hybrid DFT (HSE06) gives a random mixed crystal of Sr0.75Ca0.25MoO4 (I4_1/a, #88) an energy of the lowest conduction band near the k-point (0.35, 0.54, 0) above the valence-band top of 5.47 eV.